Formula	Space group	Functional	Minimum optical phonon frequency ω_min at the Γ point (imaginary modes negative) [cm⁻¹]	Phonon-induced electrical resistivity parallel to the basal plane at 300 K [μΩ·cm]	c-axis ρe-ph at 300 K [μΩ·cm]	Electron-phonon coupling parameter
HfN2Nb	P-6m2	r2SCAN meta-GGA	129.6	40.76	119.8	0.630